Calculated properties

1. HfNb2As (Cmcm): DFT-r2SCAN shear modulus 86.9 GPa, Young's modulus 223 GPa, Poisson ratio 0.28, density 9.94 g/cm³, hydrostatic bulk modulus 169 GPa, universal anisotropy index 0.08
2. Sr3Ca12Mg (P4/mmm): DFT-r2SCAN shear modulus 7.6 GPa, Young's modulus 19.7 GPa, Poisson ratio 0.30, density 1.82 g/cm³, hydrostatic bulk modulus 16.8 GPa, universal anisotropy index 4.4